Computed values

| formula | symmetry | case | theory | remark | result | experiment |
|---|---|---|---|---|---|---|
| Tl2MnGeBr6 | R-3 | - | r²SCAN+U+rVV10 | - | principal EFG component V_zz at the Tl site 7.48 ×10²¹ V/m²; (V_xx − V_yy)/V_zz at the Tl site 0.00; principal EFG component V_zz at the Mn site 0.46 ×10²¹ V/m²; (V_xx − V_yy)/V_zz at the Mn site 0.01; magnitude of C_Q(Mn) 3.71 MHz; position of the highest-frequency peak in the manganese NQR spectrum 1.11 MHz | - |
| Sm2OS2 | P21/c | - | r²SCAN shifted to the HSE06 gap | - | long-wavelength index of refraction 2.38; ε_∞ 5.66; RI at 589 nm 2.49; zero-frequency electronic birefringence Δn(0) 0.068; birefringence at 589 nm 0.080; V_d 17 | - |
| fergusonite LuNbO4 | C2/c | - | HSE06+BSE | doubtful | ground-state direct-exciton binding energy 0.833 eV; photon energy of the first optically allowed exciton resonance 4.979 eV; n_BSE(589 nm) 2.240 | - |
| Sn2InPdBa | I4mm | - | r2SCAN | - | average volume per atom 27.3 Å³ per atom | - |
| CSe2 | Cmce | at 6 GPa | SCAN+rVV10 | - | average volume per atom 20.9 Å³ per atom | - |
| Ru4NbTa5 | C2/m | - | r2SCAN | - | C11 323 GPa; C12 201 GPa; C13 194 GPa; C22 371 GPa; C23 198 GPa; C33 385 GPa | - |
| InGa3P2As2 | Cm | - | GAM | - | average volume per atom 24.1 Å³ per atom | - |
| NbTaC | C2/m | - | r2SCAN | - | bulk modulus B_0 253 GPa | - |
| Y3BO3S3 | P-1 | - | r2SCAN | - | average on-site harmonic force constant for yttrium 157 N/m; average on-site harmonic force constant for boron 620 N/m; average on-site harmonic force constant for oxygen 311 N/m; average on-site harmonic force constant for sulfur 117 N/m | - |
| Sn2Ti5As2 | Cmce | - | r2SCAN | - | ρλ product along the least favorable axis 51.9 ×10⁻¹⁶ Ω m² | - |
| ReBr3 | R-3m | - | r²SCAN+rVV10 | - | formation energy relative to the convex hull 0.0 meV atom⁻¹; cohesive energy E_c 3.55 eV/atom; crystallographic density D_x 5.93 g cm⁻³; formation enthalpy with spin-orbit coupling -0.421 eV/atom | ReBr3 (monoclinic): density = 6.1 g/cm³ (298 K); ReBr3 (phase not stated): cohesive energy = 3.33 eV per atom (heats of formation), formation enthalpy = -167 kJ/mol (298 K) |
| TlK2RbCl4 | P2/m | - | HSE06 | - | lowest zone-center optical phonon frequency (negative if imaginary) 34.46 cm^-1 | - |
| HfPdCuSi2 | I-4m2 | - | PBEsol | - | lowest zone-center optical phonon frequency (negative if imaginary) 105.9 cm^-1 | - |
| ZrTi2 | Cmcm | - | r2SCAN | - | E_form 0.07 eV/atom | - |
| MoTi4N4 | I4/m | - | r2SCAN | - | average volume per atom 10.4 Å³ per atom | - |
| TiTl2F6(0001) surface | P-3m1 | Tl-terminated, with 3 F beneath, from the bulk band edges | r2SCAN | - | surface ionisation energy 7.59 eV | - |
| W3Mo | R-3m | - | r2SCAN | - | bulk modulus B_0 309 GPa | - |
| Pd4TiSc3 | I4/mmm | - | r2SCAN | - | G 34.5 GPa; tensile modulus 95.0 GPa; transverse contraction ratio 0.38; crystallographic density D_x 7.28 g cm⁻³; bulk modulus 127 GPa | - |
| LiPt2La3Mg3 | P-62m | - | PET-OMat-S (machine-learned potential) | - | bulk modulus B_0 52 GPa | - |
| Al3CuCa3Ge2 | P-62m | - | r2SCAN | - | average volume per atom 20.2 Å³ per atom | - |
| Ga3Fe5 | Cmmm | - | r2SCAN | - | C44 123 GPa; C55 105 GPa; C66 62.4 GPa | - |
| orthorhombic BaSiN2 (010)/hexagonal MoS2 (0001) heterojunction | - | - | r²SCAN+rVV10 with HSE06 band edges | - | VBM of BaSiN2 relative to MoS2 0.497 eV; CBM of BaSiN2 relative to MoS2 3.19 eV | - |
| TlLiTeSe3 | Cmcm | - | r²SCAN+rVV10 | - | imaginary dielectric function ε_2 (interband only) at 0.5 eV 16; imaginary dielectric function ε_2 (interband only) at 0.75 eV 8.8; imaginary dielectric function ε_2 (interband only) at 1 eV 7.7; imaginary dielectric function ε_2 (interband only) at 1.25 eV 11; imaginary dielectric function ε_2 (interband only) at 1.5 eV 14; imaginary dielectric function ε_2 (interband only) at 2 eV 24 | - |
| GaRbCs2Br4 | Imma | - | r²SCAN+rVV10 | - | calculated energy band gap 3.58 eV | - |
| tungsten bronze Nb5YK2O15 | - | - | r²SCAN shifted to the HSE06 gap | - | long-wavelength index of refraction 2.21; ε_∞ 4.87; RI at 589 nm 2.29; zero-frequency electronic birefringence Δn(0) 0.015; birefringence at 589 nm 0.023; V_d 19 | - |
| SrLa2O4 | Fd-3m | - | HSE06 | - | calculated minimum direct energy gap 5.14 eV; bandgap calculated with spin–orbit coupling (SOC) 5.12 eV | - |
| Ga3Zr10Sb3 | P-62m | 121Sb Mössbauer spectrum | r2SCAN | - | isomeric shift of Sb referred to InSb 2.16 mm/s; eQV_zz(Sb) -4.39 mm/s; principal EFG component V_zz at the Sb site 10.0 ×10²¹ V/m²; (V_xx − V_yy)/V_zz at the Sb site 0.87 | - |
| TaAgS2 | P63mc | - | r²SCAN+rVV10 | - | crystallographic density D_x 8.22 g cm⁻³; energy above the convex hull of competing phases 48 meV atom⁻¹; cohesive energy E_c 5.29 eV/atom; density of states at the Fermi level 0.07 per eV per atom | - |
| ZnCo2 | I4/mmm | - | r2SCAN | - | principal EFG component V_zz at the Co site 1.52 ×10²¹ V/m²; (V_xx − V_yy)/V_zz at the Co site 0.00; magnitude of C_Q(Co) 15.4 MHz; position of the highest-frequency peak in the cobalt NQR spectrum 3.31 MHz; principal EFG component V_zz at the Zn site -1.35 ×10²¹ V/m²; (V_xx − V_yy)/V_zz at the Zn site 0.00 | - |
| RhBa2N2 | I4/mmm | - | HSE06 | - | calculated energy band gap 0.39 eV | - |
| Cd2GeS4 | I-42m | - | r2SCAN | - | average volume per atom 25.4 Å³ per atom | - |
| famatinite Cu3SbS4 | - | - | HSE06 with spin–orbit coupling | - | intrinsic a-axis conductivity normalised by the relaxation time τ at 300 K 0.00063 ×10¹⁸ per Ω m s; intrinsic a-axis conductivity normalised by the relaxation time τ at 600 K 0.13 ×10¹⁸ per Ω m s; intrinsic a-axis conductivity normalised by the relaxation time τ at 900 K 1.0 ×10¹⁸ per Ω m s; conductivity-to-relaxation-time ratio (undoped, c direction, 300 K) 0.00054 ×10¹⁸ per Ω m s; conductivity-to-relaxation-time ratio (undoped, c direction, 600 K) 0.10 ×10¹⁸ per Ω m s; conductivity-to-relaxation-time ratio (undoped, c direction, 900 K) 0.73 ×10¹⁸ per Ω m s | - |